Calculated properties

CsNdTe₂ [R3̄m]
functional: HSE06
undoped thermopower S at 900 K with relaxation time inversely proportional to the DOS: -163 μV/K

AgCuHgSiS4 [I-4]
functional: r²SCAN + SOC
remark: The undoped crystal's own electrons and holes change the coefficient by 10 μV/K or more up to 10¹⁸ per cm³ at 600 K and up to 10¹⁹ at 900 K, and the second set's often at heavier doping and lower temperature too. Those values, of which some even have their sign reversed, hang on the gap, and on giving electrons and holes the same relaxation time. r2SCAN usually makes a gap too narrow. HSE06 gives these bands a gap of 1.45 eV
undoped thermopower S at 600 K with relaxation time inversely proportional to the DOS: -469 μV/K
undoped thermopower S at 900 K with relaxation time inversely proportional to the DOS: -292 μV/K

WMo₂Te₆ [P3m1]
functional: r²SCAN + SOC
remark: The undoped crystal's own electrons and holes change the coefficient by 10 μV/K or more up to 10¹⁸ per cm³ at 600 K and up to 10¹⁹ at 900 K, and the second set's often at heavier doping and lower temperature too. Those values hang on the gap, and on giving electrons and holes the same relaxation time. r2SCAN usually makes a gap too narrow. HSE06 gives these bands a gap of 0.87 eV
undoped thermopower S at 600 K with relaxation time inversely proportional to the DOS: 525 μV/K
undoped thermopower S at 900 K with relaxation time inversely proportional to the DOS: 344 μV/K

CaBi₂O₄ [Imma]
functional: HSE06 + SOC
undoped thermopower S at 900 K with relaxation time inversely proportional to the DOS: -359 μV/K

BaSrZnAs₂ [Cmc2₁]
functional: HSE06 + SOC
undoped thermopower S at 600 K with relaxation time inversely proportional to the DOS: -404 μV/K
undoped thermopower S at 900 K with relaxation time inversely proportional to the DOS: -341 μV/K

Bi2InS4F [C2/m]
functional: r²SCAN + SOC
undoped thermopower S at 900 K with relaxation time inversely proportional to the DOS: -747 μV/K

1T-titanium disulfide
functional: HSE06 + SOC
undoped thermopower S at room temperature with relaxation time inversely proportional to the DOS: 881 μV/K
undoped thermopower S at 600 K with relaxation time inversely proportional to the DOS: 434 μV/K
undoped thermopower S at 900 K with relaxation time inversely proportional to the DOS: 287 μV/K

NdAuGe [P6₃mc]
functional: r²SCAN + SOC
remark: The undoped crystal's own electrons and holes change the coefficient by 10 μV/K or more up to 10²⁰ per cm³ at 300 K, up to 10²¹ at 600 K and up to 10²¹ at 900 K, and the second set's often at heavier doping and lower temperature too. Those values, of which some even have their sign reversed, hang on the overlap, and on giving electrons and holes the same relaxation time. r2SCAN can close a real gap
undoped thermopower S at room temperature with relaxation time inversely proportional to the DOS: 50 μV/K
undoped thermopower S at 600 K with relaxation time inversely proportional to the DOS: 94 μV/K
undoped thermopower S at 900 K with relaxation time inversely proportional to the DOS: 84 μV/K